Calculated properties

InGaPSb (space group R3m) by PET-OMat-S (machine-learned potential) → conventional cell volume (hexagonal axes) 337.7 Å³, number of atoms in the cell 12